First-principles data

We ran r²SCAN+rVV10 on monoclinic C3H6N7NaO2 (10-1) (C2/c) (a half layer of Na termination above N) and found that its outward displacement of the outermost Na atoms relative to the slab centre is -0.29 Å. When rhombohedral CoPt2Cu2 (R-3m) is calculated with EAM (force field), the Voigt–Reuss–Hill shear modulus is 49.16 GPa, the Young's modulus E in the Hill approximation is 134.4 GPa, the second-order elastic constant C11 is 264.1 GPa, the second-order elastic constant C12 is 144.1 GPa, the second-order elastic constant C13 is 112.7 GPa and the second-order elastic constant C33 is 255.0 GPa.